Simulation summary

Within r2SCAN+U, FeO$_{6}$PtSb [P$\bar{3}$1c] (at T = 600 K) is found to have a phonon frequency below which 50% of the heat is carried for a grain size of 100 nm of 100 1/cm and a phonon frequency below which 90% of the heat is carried for a grain size of 100 nm of 301 1/cm.

Within r2SCAN+U, AsCrO$_{6}$Ti [P$\bar{3}$1c] (at T = 300 K) is found to have a phonon frequency below which 50% of the heat is carried for a grain size of 100 nm of 120 1/cm and a phonon frequency below which 90% of the heat is carried for a grain size of 100 nm of 283 1/cm.

MnO$_{6}$SrTe [P312] (at T = 600 K) was studied in r2SCAN+U, where its phonon frequency below which 50% of the heat is carried for a grain size of 100 nm equals 86 1/cm and its phonon frequency below which 90% of the heat is carried for a grain size of 100 nm equals 314 1/cm.

Within r2SCAN, Ba$_{2}$O$_{4}$Si [P2$_{1}$/m] (at T = 300 K) is found to have a phonon frequency below which 50% of the heat is carried for a grain size of 100 nm of 49 1/cm and a phonon frequency below which 90% of the heat is carried for a grain size of 100 nm of 252 1/cm.

Within r2SCAN, ordered Mg$_{0.75}$Cd$_{0.25}$O [Cmmm] (at T = 600 K) is found to have a phonon frequency below which 50% of the heat is carried for a grain size of 100 nm of 119 1/cm and a phonon frequency below which 90% of the heat is carried for a grain size of 100 nm of 388 1/cm.

VP4 [C2/c] (at 600 K) was studied in r2SCAN, where its phonon frequency below which 50% of the heat is carried for a grain size of 100 nm equals 125 1/cm and its phonon frequency below which 90% of the heat is carried for a grain size of 100 nm equals 261 1/cm.

B$_{4}$Mn$_{3}$O$_{12}$Y [R3] (at T = 600 K) was studied in r2SCAN+U, where its phonon frequency below which 50% of the heat is carried for a grain size of 100 nm equals 83 1/cm and its phonon frequency below which 90% of the heat is carried for a grain size of 100 nm equals 278 1/cm.

Within r2SCAN, O$_{12}$Y$_{4}$Zr$_{3}$ [P1] (at T = 300 K) is found to have a phonon frequency below which 50% of the heat is carried for a grain size of 100 nm of 71 1/cm and a phonon frequency below which 90% of the heat is carried for a grain size of 100 nm of 222 1/cm.

Within r2SCAN, Ti5Ge4 [Pnma] (at 300 K) is found to have a phonon frequency below which 50% of the heat is carried for a grain size of 100 nm of 80 1/cm and a phonon frequency below which 90% of the heat is carried for a grain size of 100 nm of 173 1/cm.

orthorhombic Ca$_{2}$Ge (at T = 300 K) was studied in r2SCAN, where its phonon frequency below which 50% of the heat is carried for a grain size of 100 nm equals 64 1/cm and its phonon frequency below which 90% of the heat is carried for a grain size of 100 nm equals 154 1/cm.

VO2 [P-1] (at 600 K) was studied in r2SCAN+U, where its phonon frequency below which 50% of the heat is carried for a grain size of 100 nm equals 96 1/cm and its phonon frequency below which 90% of the heat is carried for a grain size of 100 nm equals 474 1/cm.

Within r2SCAN+rVV10, SSe$_{2}$ [C2] (at T = 600 K) is found to have a phonon frequency below which 50% of the heat is carried for a grain size of 100 nm of 45 1/cm and a phonon frequency below which 90% of the heat is carried for a grain size of 100 nm of 100 1/cm.

Ca$_{5}$N$_{6}$Si$_{2}$ [C2/m] (at T = 300 K) was studied in r2SCAN, where its phonon frequency below which 50% of the heat is carried for a grain size of 100 nm equals 142 1/cm and its phonon frequency below which 90% of the heat is carried for a grain size of 100 nm equals 421 1/cm.

KYb3F10 [Fm-3m] (at 300 K) was studied in r2SCAN, where its phonon frequency below which 50% of the heat is carried for a grain size of 100 nm equals 56 1/cm and its phonon frequency below which 90% of the heat is carried for a grain size of 100 nm equals 144 1/cm.

BaO$_{14}$P$_{4}$Sc$_{2}$ [P$\bar{1}$] (at T = 600 K) was studied in r2SCAN, where its phonon frequency below which 50% of the heat is carried for a grain size of 100 nm equals 96 1/cm and its phonon frequency below which 90% of the heat is carried for a grain size of 100 nm equals 505 1/cm.

Within r2SCAN, CaN$_{4}$P$_{2}$ [Cc] (at T = 300 K) is found to have a phonon frequency below which 50% of the heat is carried for a grain size of 100 nm of 123 1/cm and a phonon frequency below which 90% of the heat is carried for a grain size of 100 nm of 477 1/cm.

Within r2SCAN, YAuO3 [P21/m] (at 600 K) is found to have a phonon frequency below which 50% of the heat is carried for a grain size of 100 nm of 90 1/cm and a phonon frequency below which 90% of the heat is carried for a grain size of 100 nm of 279 1/cm.

GeP2 [Pbam] (at 600 K) was studied in r2SCAN+rVV10, where its phonon frequency below which 50% of the heat is carried for a grain size of 100 nm equals 94 1/cm and its phonon frequency below which 90% of the heat is carried for a grain size of 100 nm equals 180 1/cm.

GaNi$_{2}$O$_{6}$Sb [R3] (at T = 300 K) was studied in r2SCAN+U, where its phonon frequency below which 50% of the heat is carried for a grain size of 100 nm equals 105 1/cm and its phonon frequency below which 90% of the heat is carried for a grain size of 100 nm equals 228 1/cm.

BaGa2Ge2O8 [P21/c] (at 300 K) was studied in r2SCAN, where its phonon frequency below which 50% of the heat is carried for a grain size of 100 nm equals 44 1/cm and its phonon frequency below which 90% of the heat is carried for a grain size of 100 nm equals 159 1/cm.

Within r2SCAN, stannite-type CoCu$_{2}$S$_{4}$Sn (at T = 300 K) is found to have a phonon frequency below which 50% of the heat is carried for a grain size of 100 nm of 55 1/cm and a phonon frequency below which 90% of the heat is carried for a grain size of 100 nm of 102 1/cm.

Ga$_{2}$O$_{9}$Y$_{4}$ [P2$_{1}$/c] (at T = 600 K) was studied in r2SCAN, where its phonon frequency below which 50% of the heat is carried for a grain size of 100 nm equals 46 1/cm and its phonon frequency below which 90% of the heat is carried for a grain size of 100 nm equals 175 1/cm.

Within r2SCAN, ClNU [P4/nmm] (at T = 300 K) is found to have a phonon frequency below which 50% of the heat is carried for a grain size of 100 nm of 111 1/cm and a phonon frequency below which 90% of the heat is carried for a grain size of 100 nm of 432 1/cm.

AgBa$_{2}$O$_{6}$Te [I4/m] (at T = 300 K) was studied in r2SCAN, where its phonon frequency below which 50% of the heat is carried for a grain size of 100 nm equals 65 1/cm and its phonon frequency below which 90% of the heat is carried for a grain size of 100 nm equals 177 1/cm.

AgBiO$_{2}$ [P2$_{1}$/m] (at T = 300 K) was studied in r2SCAN+rVV10, where its phonon frequency below which 50% of the heat is carried for a grain size of 100 nm equals 48 1/cm and its phonon frequency below which 90% of the heat is carried for a grain size of 100 nm equals 252 1/cm.

CuMg14AlO16 [Pmmm] (at 600 K) was studied in r2SCAN, where its phonon frequency below which 50% of the heat is carried for a grain size of 100 nm equals 203 1/cm and its phonon frequency below which 90% of the heat is carried for a grain size of 100 nm equals 476 1/cm.

Al2BiAs [I-42d] (at 600 K) was studied in r2SCAN+rVV10, where its phonon frequency below which 50% of the heat is carried for a grain size of 100 nm equals 49 1/cm and its phonon frequency below which 90% of the heat is carried for a grain size of 100 nm equals 120 1/cm.

AuGeS$_{3}$Y [Pnma] (at T = 300 K) was studied in r2SCAN, where its phonon frequency below which 50% of the heat is carried for a grain size of 100 nm equals 56 1/cm and its phonon frequency below which 90% of the heat is carried for a grain size of 100 nm equals 226 1/cm.

NbO$_{4}$Y [P2/c] (at T = 600 K) was studied in r2SCAN, where its phonon frequency below which 50% of the heat is carried for a grain size of 100 nm equals 104 1/cm and its phonon frequency below which 90% of the heat is carried for a grain size of 100 nm equals 420 1/cm.

CaCsO$_{9}$P$_{3}$ [Pnma] (at T = 300 K) was studied in r2SCAN, where its phonon frequency below which 50% of the heat is carried for a grain size of 100 nm equals 39 1/cm.

KNd2NbO6 [C2/m] (at 300 K) was studied in r2SCAN, where its phonon frequency below which 50% of the heat is carried for a grain size of 100 nm equals 63 1/cm and its phonon frequency below which 90% of the heat is carried for a grain size of 100 nm equals 226 1/cm.

bilayer Ruddlesden–Popper La$_{3}$Ni$_{2}$O$_{7}$ [Cmcm] (at T = 300 K) was studied in r2SCAN+U, where its phonon frequency below which 50% of the heat is carried for a grain size of 100 nm equals 108 1/cm and its phonon frequency below which 90% of the heat is carried for a grain size of 100 nm equals 530 1/cm.